{"formula": "CsRbPb2Br6", "sg": "Pm", "xc": "r²SCAN", "volume of the conventional unit cell (10 atoms) [Å³]": 401.4}
{"formula": "zincblende gallium antimonide", "xc": "GGA-PBE", "volume of the conventional unit cell (Z = 4) [Å³]": 239.1}
{"formula": "In5GaSb5As", "sg": "P3m1", "xc": "r²SCAN", "volume of the conventional unit cell [Å³]": 396.6, "number of formula units Z": 1, "volume per atom [Å³]": 33.05}
{"formula": "Hf2ZrRu3Ge2Si", "sg": "Amm2", "xc": "HISS", "volume of the conventional unit cell (Z = 2) [Å³]": 283.2}
{"formula": "Heusler Ru2NbGa", "sg": "Fm-3m", "xc": "r2SCAN+rVV10", "volume of the conventional unit cell [Å³]": 231.5, "number of formula units Z": 4}
{"formula": "Sc3Ag2", "sg": "I4/mmm", "xc": "r²SCAN", "volume of the conventional unit cell [Å³]": 211.4, "number of formula units Z": 2}
{"formula": "Mg4Sn4Te3SSe4", "sg": "P1", "xc": "r²SCAN", "volume of the conventional unit cell [Å³]": 422.0, "number of formula units Z": 1}
{"formula": "ordered AlSe0.5S0.5", "sg": "P6_3mc", "xc": "PBE+D3(BJ)", "volume of the conventional unit cell (8 atoms) [Å³]": 184.0}
{"formula": "BiCuSnTe3", "sg": "P2_1/m", "xc": "r2SCAN+rVV10", "volume of the conventional unit cell (Z = 2) [Å³]": 367.0, "volume per atom [Å³]": 30.58}
{"formula": "Sc5Hf5Si6", "sg": "Amm2", "xc": "r²SCAN", "volume of the conventional unit cell [Å³]": 608.6, "number of formula units Z": 2}
{"formula": "BNO4", "sg": "Cc", "xc": "r2SCAN+rVV10", "volume of the conventional unit cell (Z = 12) [Å³]": 835.9}
{"formula": "Y3Lu3Ru4In2", "sg": "I4/mmm", "xc": "SOGGA", "volume of the conventional unit cell (24 atoms) [Å³]": 489.5}
{"formula": "ZrPdGe", "sg": "P-6m2", "xc": "r²SCAN", "volume of the conventional unit cell (Z = 1) [Å³]": 51.68, "volume per atom [Å³]": 17.23}
{"formula": "Rb2PbZrSe4", "sg": "P2/m", "xc": "r2SCAN+rVV10", "volume of the conventional unit cell (8 atoms) [Å³]": 240.8}
{"formula": "FeNiB2", "sg": "I-4m2", "xc": "GGA-PBE", "volume of the conventional unit cell [Å³]": 128.4, "number of atoms in the cell": 16}
{"formula": "ferroelectric LiNbO3", "sg": "R3c", "xc": "LDA", "volume of the conventional unit cell (hexagonal axes) [Å³]": 304.9, "number of formula units Z": 6}